Calculated properties

When Y3ScO6 [Ia-3] is calculated with hybrid DFT (HSE06), the calculated bandgap energy is 5.4 eV. When Fe9Si [P4/mmm] is calculated with DFT (r2SCAN), the volume per atom is 12 Å³/atom. We ran r2SCAN+rVV10 with HSE06 band edges on N replacing As (NAs) in orthorhombic SiAs2 [Pbam] (Wyckoff position 4g (0.17, 0.29, 0), chemical potential limit giving the lowest defect formation energy) and found that its charge-state 0 formation energy (EF at the VB maximum) is 1.53 eV. We ran hybrid DFT (HSE06) on a (100)-oriented slab of CdCoOS (roughly 11 angstroms thick, using the ordered phase's crystallographic axes) and found that its average DOS within approximately ±0.2 eV of the Fermi level is 0.158 states/eV per atom, its degree of spin polarisation around EF is -3.54 % and its largest atomic spin magnetic moment is 2.487 μ_B.